Simulation summary

| Formula | Space group | Theory | Result |
|---|---|---|---|
| Hf₄PdZn | Cmmm | DFT (r2SCAN) | conventional cell volume (12 atoms) 233.2 Å³ |
| C11H15AuCl2N2O2 | P1 | r2SCAN+D3(BJ)-ATM | conventional cell volume 329.3 Å³; number of formula units Z 1; volume per atom 9.979 Å³ |
| RuFeRhGa | F-43m | SevenNet-0 (machine-learned potential) | conventional cell volume (Z = 4) 219.0 Å³ |
| BaErCu₃Zn | P3m1 | DFT (r2SCAN) | conventional cell volume 129.3 Å³; number of atoms in the cell 6 |
| Ba₂OSe | Pmmn | DFT (r2SCAN) | conventional cell volume 237.6 Å³; number of formula units Z 2 |
| Fe₂PtNi | Cmmm | EAM (force field) | conventional cell volume 94.43 Å³; number of formula units Z 2 |
| Y₂RhPd | Fm-3m | SevenNet-0 (machine-learned potential) | conventional cell volume 338.0 Å³; number of formula units Z 4 |
| Ca₃PbTi₄O₁₂ | R-3 | DFT (r2SCAN) | conventional cell volume (hexagonal axes) 1578 Å³; number of formula units Z 6; volume per atom 13.15 Å³ |
| CuBS₂ | I-42d | DFT (r2SCAN) | conventional cell volume 224.9 Å³; number of formula units Z 4 |
| TiAgRu₂ | I-4m2 | PET-OMat-S (machine-learned potential) | conventional cell volume (Z = 2) 119.9 Å³ |
| Sr₃CaO₄ | P-43m | DFT (PBEsol) | conventional cell volume 161.6 Å³; number of formula units Z 1 |
| ErSi2 | Cmcm | DFT (r2SCAN) | conventional cell volume (12 atoms) 233.9 Å³; volume per atom 19.49 Å³ |
| anatase TiO₂ | I4₁/amd | SevenNet-0 (machine-learned potential) | conventional cell volume (Z = 4) 140.9 Å³ |
| Ga₂AlN₂P | P3m1 | DFT (PBEsol) | conventional cell volume 164.0 Å³; number of formula units Z 2 |
| Cs5Co9CuAs10 | I-4 | DFT (r2SCAN) | conventional cell volume 1115 Å³; number of formula units Z 2; volume per atom 22.30 Å³ |
| Al₄S₄BrClI₂ | P1 | HSE06+D3(BJ) | conventional cell volume 317.1 Å³; number of formula units Z 1 |
| Hf₂CuAl | P4/mmm | PET-OMat-S (machine-learned potential) | conventional cell volume 70.96 Å³; number of formula units Z 1 |
| YIn₂GaP₄ | Pmm2 | MACE-MPA-0 (machine-learned potential) | conventional cell volume (8 atoms) 166.5 Å³; volume per atom 20.81 Å³ |
| PbZn₃S₂Se₂ | Pm | DFT (PBEsol) | conventional cell volume (8 atoms) 189.7 Å³ |
| orthorhombic CsO₄I | - | PET-OMat-S (machine-learned potential) | conventional cell volume 554.5 Å³; number of formula units Z 4 |
| Bi2SeTe2 | Cm | PBE+D3(BJ) | conventional cell volume (Z = 4) 616.6 Å³; volume per atom 30.83 Å³ |
| MnPd6Sb | P4/mmm | PET-OMat-S (machine-learned potential) | conventional cell volume 126.7 Å³; number of formula units Z 1 |
| Cs₂Mg₂SnTe₄ | C2/m | DFT (r2SCAN) | conventional cell volume 696.4 Å³; number of formula units Z 2; volume per atom 38.69 Å³ |
| ScCuSn | P6₃mc | PET-MAD-S 1.6 (machine-learned potential) | conventional cell volume 113.9 Å³; number of formula units Z 2 |